First-principles data

r2SCAN predicts that Ta2W5 (R-3m, no. 166) has a unit-cell volume (hexagonal axes) of 344.4 Å³ and a number of atoms in the cell of 21.
PBEsol predicts that MoO6TiV2 (R3, no. 146) has a cell volume (hexagonal axes, Z = 3) of 296.8 Å³.
r2SCAN gives C3Li2Mg (P-4n2, no. 118) a cell volume of 130.1 Å³ and a number of atoms in the cell of 12.
optPBE-vdW predicts that AgHfZr (I4mm, no. 107) has a volume of the conventional unit cell (6 atoms) of 127.1 Å³.
HSE06 gives Cs4Au2PAs (Amm2) a volume of the conventional unit cell of 586.6 Å³, a number of formula units Z of 2 and a volume per atom of 36.66 Å³.
PBE gives AsNbPTa (Imm2, no. 44) a unit cell volume of 134.2 Å³ and a number of formula units Z of 2.
r2SCAN gives PtCu4 (I4/m) a volume of the unit cell (Z = 2) of 123.3 Å³ and a volume per atom of 12.33 Å³.
r2SCAN+rVV10 predicts that Al2CS (P-3m1, no. 164) has a unit-cell volume (Z = 2) of 123.5 Å³.